La2Y4NiAl2 (Immm) was studied in r2SCAN, where its net magnetic moment per formula unit equals 0.00 μB. Within r2SCAN, Li₂CdGeTe₄ (No. 121) is found to have a total magnetic moment per formula unit of 0.00 μB. Within PBE+U, CsGdGeS₄ (No. 19) (remark: another spin order may be lower) is found to have a net magnetic moment of 7.0 μB/formula unit. Within r2SCAN, YSi₃ (No. 63) is found to have a magnetic moment of 0.00 μB per formula unit.